First-principles data

With HSE06 hybrid DFT, we obtain for MgZnAl₂GeTe₃ (space group Pmc2₁) a cell volume V of 462.6 Å³ and a number of formula units Z of 2.
With r²SCAN+rVV10, we obtain for YbB2S4 (space group I422) a unit cell volume of 240.7 Å³ and a number of atoms in the cell of 14.
Calculations on LaReSi (space group P4/nmm) with r2SCAN meta-GGA yield a unit cell volume (Z = 2) of 133.1 Å³.
Calculations on CsLa₂Ti₂NbO₁₀ (space group P4mm) with r2SCAN meta-GGA yield a unit cell volume (16 atoms) of 231.5 Å³.
With r²SCAN+D3(BJ), we obtain for C₆H₁₀Cl₄N₄Sn (space group P1̄) a unit cell volume (Z = 1) of 336.3 Å³.
With DFT (PBE), we obtain for CsNa₂BO₃ (space group Pmmn) a unit cell volume (Z = 2) of 294.7 Å³.
With r2SCAN meta-GGA, we obtain for Zr₂Ni₁₂P₇ (space group P6̄) a unit cell volume (21 atoms) of 246.8 Å³.
With r2SCAN meta-GGA, we obtain for BeGeN₂ (space group Pmc2₁) a cell volume (8 atoms) of 73.92 Å³ and a volume per atom of 9.240 Å³.